First-principles data

PtCoO2 (R-3m), +3% biaxial strain in (10-10), no Poisson relaxation by r²SCAN (remark: without LO-TO splitting) => highest zone-center phonon 646 cm⁻¹; vs expt.: unstrained PtCoO2 (delafossite, R-3m): highest zone-centre phonon = 728 cm⁻¹ (A1g, highest of Raman-active modes only, Raman scattering)